Nb2O5 (Pbam) | PBEsol | density ρ: 3.663 g/cm³ | mean nearest-neighbour (NN) spacing: 1.848 Å | cell length a: 5.652 Å | b-axis length: 12.03 Å | c lattice constant: 3.544 Å | mean separation ⟨d⟩ between niobium and its 5 closest neighbors: 1.923 Å [experimental value: Nb2O5 (phase not stated): density = 4.55 g/cm³]
tetragonal TaSi₂C₃ (I4̄m2, #119) | PET-OMAD-S (machine-learned potential) | heat of formation: 0.0 eV atom⁻¹